Task: estimate the DFT-HSE06 result for LiHoGe2Te4 (Pbam) (remark: 4f levels left out).
Answer: computed energy gap 1.19 eV

Q: What does r²SCAN+rVV10 give for RbCeNiSe3 (Cmcm, orthorhombic)?
A: The formation energy is -1.41 eV/atom.

Task: estimate the DFT-PBEsol result for Zr2Ni2Au(101) surface (P4/mbm, tetragonal) (10.4 Å thin film).
Answer: surface formation energy 2.10 J/m2

Task: estimate the DFT-PBEsol result for RbInAsH (P3m1, trigonal).
Answer: bulk modulus B 28 GPa